DFT results

- CaAgSeBr (R-3m): r2SCAN+rVV10 Ag-site V_zz -0.63 ×10²¹ V/m², Ag quadrupolar asymmetry parameter η_Q 0.00, Ca-site V_zz 0.73 ×10²¹ V/m², Ca quadrupolar asymmetry parameter η_Q 0.00, size of the Ca NMR quadrupolar coupling C_Q 0.719 MHz, max. NQR freq. (Ca) 0.154 MHz
- C7H15ClN2O (P21, monoclinic): r2SCAN+rVV10 O-site V_zz -16.3 ×10²¹ V/m², O quadrupolar asymmetry parameter η_Q 0.97, size of the O NMR quadrupolar coupling C_Q 10.1 MHz, max. NQR freq. (O) 2.68 MHz, Cl-site V_zz 2.18 ×10²¹ V/m², Cl quadrupolar asymmetry parameter η_Q 0.44
- La3WO6Cl3 (P63/m): DFT (r2SCAN) La-site V_zz -3.41 ×10²¹ V/m², La quadrupolar asymmetry parameter η_Q 0.50, size of the La NMR quadrupolar coupling C_Q 17.0 MHz, max. NQR freq. (La) 3.55 MHz, W-site V_zz -48.4 ×10²¹ V/m², W quadrupolar asymmetry parameter η_Q 0.00
- C3H15Cl3MnNO3P (P21, monoclinic): r2SCAN+rVV10 N-site V_zz 2.37 ×10²¹ V/m², N quadrupolar asymmetry parameter η_Q 0.04, size of the N NMR quadrupolar coupling C_Q 1.17 MHz, max. NQR freq. (N) 0.890 MHz, Mn-site V_zz 0.84 ×10²¹ V/m², Mn quadrupolar asymmetry parameter η_Q 0.98
- Ag3Au3Zn10 (P-62m, hexagonal): DFT (r2SCAN) Ag-site V_zz -2.41 ×10²¹ V/m²
- LiBeN2H5F4 (Pna21): DFT (r2SCAN) Li-site V_zz 0.079 ×10²¹ V/m², Li quadrupolar asymmetry parameter η_Q 0.95, size of the Li NMR quadrupolar coupling C_Q 0.076 MHz, max. NQR freq. (Li) 0.043 MHz, Be-site V_zz -0.131 ×10²¹ V/m², Be quadrupolar asymmetry parameter η_Q 0.90
- Au4Ge (Cmmm, orthorhombic): DFT (r2SCAN) Ge-site V_zz 5.76 ×10²¹ V/m², Ge quadrupolar asymmetry parameter η_Q 0.07, size of the Ge NMR quadrupolar coupling C_Q 27.3 MHz, max. NQR freq. (Ge) 4.55 MHz
- RbYNiS3 (P21/m, monoclinic): r2SCAN+rVV10 Ni-site V_zz 3.76 ×10²¹ V/m², Ni quadrupolar asymmetry parameter η_Q 0.97, size of the Ni NMR quadrupolar coupling C_Q 14.7 MHz, max. NQR freq. (Ni) 8.45 MHz
- LiAlB14 (Imma, orthorhombic): DFT (r2SCAN) Li-site V_zz 0.088 ×10²¹ V/m², Li quadrupolar asymmetry parameter η_Q 0.25, size of the Li NMR quadrupolar coupling C_Q 0.085 MHz, max. NQR freq. (Li) 0.043 MHz, Al-site V_zz 4.83 ×10²¹ V/m², Al quadrupolar asymmetry parameter η_Q 0.87
- NiRuIr2 (Pmmm, orthorhombic): DFT (r2SCAN) Ni-site V_zz 2.68 ×10²¹ V/m², Ni quadrupolar asymmetry parameter η_Q 0.71, size of the Ni NMR quadrupolar coupling C_Q 10.5 MHz, max. NQR freq. (Ni) 5.68 MHz
- TlBaSrYCu2O7 (Pm, monoclinic): r2SCAN+U Tl-site V_zz -42.3 ×10²¹ V/m², Tl quadrupolar asymmetry parameter η_Q 0.57, Ba-site V_zz -3.32 ×10²¹ V/m², Ba quadrupolar asymmetry parameter η_Q 0.23, size of the Ba NMR quadrupolar coupling C_Q 18.9 MHz, max. NQR freq. (Ba) 9.55 MHz
- ZnP3 (Pmmn, orthorhombic): DFT (r2SCAN) Zn-site V_zz -0.73 ×10²¹ V/m², Zn quadrupolar asymmetry parameter η_Q 0.84, size of the Zn NMR quadrupolar coupling C_Q 2.14 MHz, max. NQR freq. (Zn) 0.582 MHz
- Li2TaO3 (Fddd, orthorhombic): DFT (r2SCAN) Ta-site V_zz -10.6 ×10²¹ V/m², Ta quadrupolar asymmetry parameter η_Q 0.17, size of the Ta NMR quadrupolar coupling C_Q 809 MHz, max. NQR freq. (Ta) 173 MHz
- Rb2TiBr5Cl (I4mm, tetragonal): r2SCAN+rVV10 Rb-site V_zz 0.57 ×10²¹ V/m², Rb quadrupolar asymmetry parameter η_Q 0.08, size of the Rb NMR quadrupolar coupling C_Q 1.85 MHz, max. NQR freq. (Rb) 0.926 MHz, Ti-site V_zz -1.25 ×10²¹ V/m², Ti quadrupolar asymmetry parameter η_Q 0.00
- CsTl2Mn3Cl9 (R-3m): r2SCAN+U+rVV10 Cs-site V_zz 2.01 ×10²¹ V/m², Cs quadrupolar asymmetry parameter η_Q 0.00, size of the Cs NMR quadrupolar coupling C_Q 0.167 MHz, max. NQR freq. (Cs) 0.036 MHz, Tl-site V_zz 2.79 ×10²¹ V/m², Tl quadrupolar asymmetry parameter η_Q 0.00
- Mg2SnSiN4 (I-42m, tetragonal): DFT (r2SCAN) Si-site V_zz 0.042 ×10²¹ V/m², Si quadrupolar asymmetry parameter η_Q 0.00, N-site V_zz 5.19 ×10²¹ V/m², N quadrupolar asymmetry parameter η_Q 0.79, size of the N NMR quadrupolar coupling C_Q 2.56 MHz, max. NQR freq. (N) 2.43 MHz
- C12H12CuN12 (C2/c, monoclinic): r2SCAN+rVV10 Cu-site V_zz -6.65 ×10²¹ V/m², Cu quadrupolar asymmetry parameter η_Q 0.89, size of the Cu NMR quadrupolar coupling C_Q 35.4 MHz, max. NQR freq. (Cu) 19.9 MHz
- CaRuRhC2 (I-4m2, tetragonal): DFT (r2SCAN) Ca-site V_zz -2.39 ×10²¹ V/m², Ca quadrupolar asymmetry parameter η_Q 0.00, size of the Ca NMR quadrupolar coupling C_Q 2.35 MHz, max. NQR freq. (Ca) 0.505 MHz, Ru-site V_zz 8.00 ×10²¹ V/m², Ru quadrupolar asymmetry parameter η_Q 0.00
- NaSi6 (Cmcm, orthorhombic): DFT (r2SCAN) Na-site V_zz -0.05 ×10²¹ V/m², Na quadrupolar asymmetry parameter η_Q 0.42, size of the Na NMR quadrupolar coupling C_Q 0.133 MHz, max. NQR freq. (Na) 0.069 MHz
- Y2Nb2C3 (C2/m): DFT (r2SCAN) Y-site V_zz 2.91 ×10²¹ V/m², Y quadrupolar asymmetry parameter η_Q 0.73, Nb-site V_zz -15.4 ×10²¹ V/m², Nb quadrupolar asymmetry parameter η_Q 0.69, size of the Nb NMR quadrupolar coupling C_Q 119 MHz, max. NQR freq. (Nb) 19.1 MHz
- Li4Tl3Pb (I4/mmm, tetragonal): DFT (r2SCAN) Li-site V_zz 0.03 ×10²¹ V/m², Pb-site V_zz 10.2 ×10²¹ V/m², Pb quadrupolar asymmetry parameter η_Q 0.00
- CaSn3 (Pm-3m, cubic): DFT (r2SCAN) Ca-site V_zz 0.00 ×10²¹ V/m², Sn-site V_zz 12.8 ×10²¹ V/m², Sn quadrupolar asymmetry parameter η_Q 0.00
- BaYb2Se4 (Pnma, orthorhombic): r2SCAN+rVV10 Ba-site V_zz 2.65 ×10²¹ V/m², Ba quadrupolar asymmetry parameter η_Q 0.78, size of the Ba NMR quadrupolar coupling C_Q 15.1 MHz, max. NQR freq. (Ba) 8.28 MHz
- CeRhGa (Pnma, orthorhombic): DFT (r2SCAN) Rh-site V_zz 6.38 ×10²¹ V/m², Rh quadrupolar asymmetry parameter η_Q 0.32, Ga-site V_zz -4.75 ×10²¹ V/m², Ga quadrupolar asymmetry parameter η_Q 0.96, size of the Ga NMR quadrupolar coupling C_Q 19.6 MHz, max. NQR freq. (Ga) 11.2 MHz
- Y3Rh3Ga (Cmcm, orthorhombic): DFT (r2SCAN) Ga-site V_zz 12.4 ×10²¹ V/m², Ga quadrupolar asymmetry parameter η_Q 0.40, size of the Ga NMR quadrupolar coupling C_Q 51.4 MHz, max. NQR freq. (Ga) 26.4 MHz
- Ca3WN3 (P63/m, hexagonal): DFT (r2SCAN) Ca-site V_zz 3.21 ×10²¹ V/m², Ca quadrupolar asymmetry parameter η_Q 0.38, size of the Ca NMR quadrupolar coupling C_Q 3.17 MHz, max. NQR freq. (Ca) 0.669 MHz, W-site V_zz 70.7 ×10²¹ V/m², W quadrupolar asymmetry parameter η_Q 0.00
- Ba9Zn4N (I4/m, tetragonal): DFT (r2SCAN) Zn-site V_zz 1.09 ×10²¹ V/m², Zn quadrupolar asymmetry parameter η_Q 0.95, size of the Zn NMR quadrupolar coupling C_Q 3.21 MHz, max. NQR freq. (Zn) 0.857 MHz, N-site V_zz 0.89 ×10²¹ V/m², N quadrupolar asymmetry parameter η_Q 0.00
- BaSr2Ga2Al3 (P63/mmc, hexagonal): DFT (r2SCAN) Al-site V_zz 0.76 ×10²¹ V/m², Al quadrupolar asymmetry parameter η_Q 0.05, size of the Al NMR quadrupolar coupling C_Q 2.69 MHz, max. NQR freq. (Al) 0.807 MHz
- Hf3GeN (Cmcm, orthorhombic): DFT (r2SCAN) Ge-site V_zz 1.96 ×10²¹ V/m², Ge quadrupolar asymmetry parameter η_Q 0.25, size of the Ge NMR quadrupolar coupling C_Q 9.28 MHz, max. NQR freq. (Ge) 1.54 MHz, N-site V_zz -1.51 ×10²¹ V/m², N quadrupolar asymmetry parameter η_Q 0.91
- Fr5HBr4 (I4/mmm): r2SCAN+rVV10 H-site V_zz 0.03 ×10²¹ V/m², H quadrupolar asymmetry parameter η_Q 0.00, size of the H NMR quadrupolar coupling C_Q 0.0021 MHz, max. NQR freq. (H) 0.0016 MHz
- Ni2Ru3Rh6 (P-1, triclinic): DFT (r2SCAN) Ni-site V_zz 1.25 ×10²¹ V/m², Ni quadrupolar asymmetry parameter η_Q 0.42, size of the Ni NMR quadrupolar coupling C_Q 4.90 MHz, max. NQR freq. (Ni) 2.52 MHz
- Li3BiBr6 (C2, monoclinic): r2SCAN+rVV10 Bi-site V_zz -3.93 ×10²¹ V/m², Bi quadrupolar asymmetry parameter η_Q 0.75, size of the Bi NMR quadrupolar coupling C_Q 40.1 MHz, max. NQR freq. (Bi) 6.36 MHz